compound; space group; method; result
BaSc4In5; #123; r²SCAN; "ħω_p (intraband, unscreened) 3.18 eV; minimum Drude plasma frequency over polarization directions 1.86 eV; ħω of the lowest plasmon 11.70 eV; negative of the ratio of the real to the imaginary part of the permittivity at 633 nm 0.12; total solar absorptance of an opaque surface 43 %; visible light transmission (VLT) through a 10 nm film 25 %"
C38H32F2N2Si2; #2; r²SCAN+rVV10 shifted to the HSE06 gap; "lowest photon energy with direct absorption coefficient α_dir ≥ 1 μm⁻¹ 3.18 eV; theoretical optical absorption onset relative to E_g 0.24 eV; lowest photon energy with direct absorption coefficient α_dir ≥ 10 μm⁻¹ 3.23 eV; absorption coefficient at 589 nm from direct transitions 0.00 per μm; η_max of an ideal 0.5 μm thick solar cell (direct transitions only) 2.3 %"